* rhombohedral B₄N₃P (space group R3̄m, no. 166), isolated sheet, 3 layers: PET-OMAD-S+D3(BJ) (machine-learned potential) cleavage energy 0.42 J/m²
* orthorhombic C (space group Fmmm, no. 69), isolated sheet, 4 layers: r²SCAN+rVV10 cleavage energy 0.40 J/m²
* MoSSe (space group Imm2), sheet, 1 layer: PET-OMat-S+D3(BJ) (machine-learned potential) cleavage energy 0.54 J/m²
* monoclinic GeBiSbTe₄ (space group P2/m, no. 10), isolated sheet, 2 layers: rev-vdW-DF2 (remark: doubtful) cleavage energy 0.32 J/m²
* 3R-MoS2 (space group R3m), sheet, 3 layers: PET-MAD-S 1.6+D3(BJ) (machine-learned potential) cleavage energy 0.51 J/m²
* 2H-WS₂, isolated sheet, 2 layers: rev-vdW-DF2 cleavage energy 0.38 J/m²
* 2H-PbI₂ (space group P3̄m1, no. 164), isolated sheet, 1 layer: CHGNet 0.3.0+D3(BJ) (machine-learned potential) cleavage energy 0.19 J/m²
* tetragonal tin copper oxide SnCuO₂ (space group P4mm, no. 99), isolated sheet, 1 layer: PBE+D3(BJ) (remark: doubtful) cleavage energy 0.39 J/m²
* NbWN2I2 (space group Cm), sheet, 2 layers: DFT-LDA cleavage energy 0.48 J/m²
* monoclinic ordered InSe₀.₅S₀.₅ (space group Cm, no. 8), isolated sheet, 1 layer: PBE+D3(BJ) cleavage energy 0.30 J/m²
* Li4OI2 (space group I4/mmm), sheet, 2 layers: PBE+D3(BJ) cleavage energy 0.41 J/m²
* monoclinic HfSSe (space group C2/m, no. 12), isolated sheet, 3 layers: r²SCAN+D3(BJ) cleavage energy 0.34 J/m²
* 2H-LaBr₂ (space group P6₃/mmc, no. 194), isolated sheet, 1 layer: PBE+D3(BJ) cleavage energy 0.25 J/m²
* ZrSSe (space group P3m1), sheet, 3 layers: PBE+D3(BJ) cleavage energy 0.45 J/m²
* orthorhombic Zr₂TiSnN₄Cl₄ (space group Fmm2, no. 42), isolated sheet, 1 layer: r²SCAN+D3(BJ) cleavage energy 0.24 J/m²
* trigonal hafnium telluride HfTe₂ (space group P3̄m1, no. 164), isolated sheet, 2 layers: PBE+D3(BJ) cleavage energy 0.53 J/m²
* 1T-SnSe₂ (space group P3̄m1, no. 164), isolated sheet, 3 layers: PBE+D3(BJ) cleavage energy 0.38 J/m²
* hexagonal NbSSe (space group P6₃mc, no. 186), isolated sheet, 4 layers: PBE+D3(BJ) cleavage energy 0.56 J/m²
* tetragonal lead tin oxide PbSnO₂ (space group P4/nmm, no. 129), isolated sheet, 1 layer: PET-MAD-S 1.6+D3(BJ) (machine-learned potential) cleavage energy 0.41 J/m²
* α-SnO (space group P4/nmm, no. 129), isolated sheet, 3 layers: DFT-LDA cleavage energy 0.50 J/m²
* 24H-CdI2 (space group P3m1), sheet, 2 layers: r²SCAN+D3(BJ) cleavage energy 0.19 J/m²
* tetragonal lithium copper bromide LiCuBr₂ (space group P4̄m2, no. 115), isolated sheet, 4 layers: SevenNet-l3i5+D3(BJ) (machine-learned potential) cleavage energy 0.35 J/m²
* rhombohedral BiSbSe₂Te (space group R3m, no. 160), isolated sheet, 3 layers: PBE+D3(BJ) cleavage energy 0.43 J/m²
* orthorhombic HfTi₃N₄Cl₄ (space group Cmm2, no. 35), isolated sheet, 1 layer: PET-OMAD-S+D3(BJ) (machine-learned potential) cleavage energy 0.39 J/m²
* monoclinic Hf₃S₄Se₂ (space group Cm, no. 8), isolated sheet, 2 layers: MACE-MPA-0+D3(BJ) (machine-learned potential) cleavage energy 0.42 J/m²
* CdI2-type HfSe₂, isolated sheet, 1 layer: PET-OMat-S+D3(BJ) (machine-learned potential) cleavage energy 0.42 J/m²
* rhombohedral Sb₂Te₃ (space group R3̄m, no. 166), isolated sheet, 1 layer: PBE+D3(BJ) cleavage energy 0.48 J/m²
* rhombohedral As₂Se₃ (space group R3̄m, no. 166), isolated sheet, 1 layer: PBE+D3(BJ) cleavage energy 0.42 J/m²
* monoclinic Sn₂GeSSe₅ (space group Cm, no. 8), isolated sheet, 1 layer: PBE+D3(BJ) cleavage energy 0.37 J/m²
* orthorhombic Sb₂Se₃ (space group Pnma, no. 62), isolated sheet, 1 layer: PBE+D3(BJ) cleavage energy 0.54 J/m²
* orthorhombic MoSeTe (space group Pnma, no. 62), isolated sheet, 2 layers: rVV10 cleavage energy 0.44 J/m²
* monoclinic ordered Sn₀.₅Ge₀.₅Se₂ (space group P2/m, no. 10), isolated sheet, 1 layer: PBE+D3(BJ) cleavage energy 0.38 J/m²